Computed values

Compound & Space group & Functional & Result \\
\hline
AgSe & P6$_{3}$mc & DFT-r2SCAN & unit cell volume (8 atoms) 205.2 Å³; volume per atom 25.65 Å³ \\
BaCaAg$_{2}$As$_{2}$ & C2/m & PET-MAD-S 1.6 (machine-learned potential) & unit cell volume (12 atoms) 298.5 Å³ \\